- Sc3AlC4 (Immm): r2SCAN E_hull 13 meV atom⁻¹, atomization energy per atom 6.33 eV atom⁻¹, DOS at the Fermi level 0.22 per eV per atom, Sommerfeld parameter γ from the bare DOS at E_F 4.08 mJ/(mol K²), volumetric mass density 3.77 g/cm3
- Pd7Cu4Zn (P-3m1): r2SCAN E_hull 40 meV atom⁻¹, atomization energy per atom 3.99 eV atom⁻¹, DOS at the Fermi level 0.38 per eV per atom, Sommerfeld parameter γ from the bare DOS at E_F 10.8 mJ/(mol K²), volumetric mass density 10.76 g/cm3
- ZnIr3La2As4 (P-4m2, No. 115): r2SCAN E_hull 97 meV atom⁻¹, atomization energy per atom 5.07 eV atom⁻¹, DOS at the Fermi level 0.38 per eV per atom, Sommerfeld parameter γ from the bare DOS at E_F 9.0 mJ/(mol K²), volumetric mass density 10.62 g/cm3, formation energy with SOC -0.845 eV atom⁻¹
- AmSeS (P21/c, No. 14): r2SCAN atomization energy per atom 4.25 eV atom⁻¹, DOS at the Fermi level 1.04 per eV per atom, Sommerfeld parameter γ from the bare DOS at E_F 7.32 mJ/(mol K²), volumetric mass density 8.69 g/cm3, formation energy with SOC -1.688 eV atom⁻¹
- Ir9CrNb2 (P4/mmm, No. 123): r2SCAN E_hull 28 meV atom⁻¹, atomization energy per atom 7.22 eV atom⁻¹, DOS at the Fermi level 0.53 per eV per atom, Sommerfeld parameter γ from the bare DOS at E_F 14.9 mJ/(mol K²), volumetric mass density 18.77 g/cm3, formation energy with SOC -0.509 eV atom⁻¹
- Ti6AgSe8 (R-3): PBEsol+DMFT Sommerfeld parameter γ 59.77 mJ/(mol K²)
- Nb4CN3 (Pmm2): PBEsol+DMFT Sommerfeld parameter γ 8.880 mJ/(mol K²)
- Ru2Y2Ge2C (C2/m, No. 12): r2SCAN E_hull 0.0 meV atom⁻¹, atomization energy per atom 5.93 eV atom⁻¹, DOS at the Fermi level 0.50 per eV per atom, Sommerfeld parameter γ from the bare DOS at E_F 8.26 mJ/(mol K²), volumetric mass density 7.30 g/cm3
- WVGe4 (P4/mmm, No. 123): PBEsol+DMFT Sommerfeld parameter γ 6.126 mJ/(mol K²)
- melt-quenched amorphous Hf22.2Sr16.7O61.1: r2SCAN+rVV10 (remark: a learned potential made the glass) vibrational entropy at 300 K 2.80 k_B per atom, E_ZPE 59.3 meV atom⁻¹
- NiSrF6 (R-3, No. 148): r2SCAN, harmonic, at constant volume r2SCAN harmonic phonon heat capacity at 298 K 160.0 J/(mol K)
- TaV5Rh2 (P-4m2): r2SCAN E_hull 30 meV atom⁻¹, atomization energy per atom 5.61 eV atom⁻¹, DOS at the Fermi level 0.52 per eV per atom, Sommerfeld parameter γ from the bare DOS at E_F 9.76 mJ/(mol K²), volumetric mass density 9.50 g/cm3, formation energy with SOC -0.338 eV atom⁻¹
- Mn2NbHf (P4/mmm, No. 123): PBEsol+DMFT Sommerfeld parameter γ 12.636 mJ/(mol K²)
- AuRhCa2N (P4/mmm, No. 123): PBEsol+DMFT Sommerfeld parameter γ 4.440 mJ/(mol K²)
- AgPd2Zr (Pmmn, No. 59): r2SCAN E_hull 42 meV atom⁻¹, atomization energy per atom 4.76 eV atom⁻¹, DOS at the Fermi level 0.42 per eV per atom, Sommerfeld parameter γ from the bare DOS at E_F 3.96 mJ/(mol K²), volumetric mass density 10.2 g/cm3
- Co4FeTi (F-43m, No. 216): r2SCAN E_hull 75 meV atom⁻¹, atomization energy per atom 4.84 eV atom⁻¹, DOS at the Fermi level 0.72 per eV per atom, Sommerfeld parameter γ from the bare DOS at E_F 10.14 mJ/(mol K²), volumetric mass density 7.84 g/cm3